DFT results

## Hg3Mg3Pd2 in P-62m, #189
r2SCAN meta-GGA results
unit cell volume: 149.9 Å³
number of formula units Z: 1
volume per atom: 18.74 Å³

## C2H8N4O4Se in P-1, #2
r²SCAN+rVV10 results
unit cell volume (38 atoms): 351.9 Å³
volume per atom: 9.260 Å³

## In2Pd in I4/mcm, #140
vdW-DF3-opt2 results
unit cell volume (12 atoms): 246.8 Å³

## F6FeMg in P4_2nm, #102
r2SCAN meta-GGA results
unit-cell volume (16 atoms): 194.9 Å³

## Sb2S3 (antimony sulfide) in P-3m1, #164
PBE+D3(BJ) results
unit cell volume (5 atoms): 121.0 Å³

## AlO7SbSr3 in I4mm, #107
HSE06 hybrid DFT results
unit cell volume (Z = 2): 315.1 Å³

## BiLiO6Sc2 in R3, #146
PET-OMAD-S (machine-learned potential) results
cell volume V (hexagonal axes): 356.5 Å³
number of formula units Z: 3

## AlCaF6Rb in F-43m, #216
r2SCAN meta-GGA results
unit-cell volume: 544.0 Å³
number of formula units Z: 4

## FLaTe in P-6m2, #187
r2SCAN meta-GGA results
unit-cell volume (3 atoms): 73.14 Å³

## As4Ga4InSb in Cm, #8
PET-OMat-S (machine-learned potential) results
conventional cell volume: 522.4 Å³
number of formula units Z: 2

## AgAl4Cu3Y2 in P-4m2, #115
r2SCAN meta-GGA results
unit cell volume (10 atoms): 177.0 Å³

## BrCaCl3Cs2 in Cmcm, #63
HSEsol results
unit cell volume (Z = 4): 996.5 Å³